Cu$_{3}$V$_{4}$O$_{12}$ (Im-3) / r²SCAN+U / states at the Fermi level: 0.21 per eV per atom
CsGa$_{2}$Bi$_{2}$ (I4/mmm) / r²SCAN+rVV10 / states at the Fermi level: 0.13 per eV per atom